Formula	Space group	Method	Calculated least direct gap [eV]
BiF4K	Pmmn	DFT-HSE06	6.61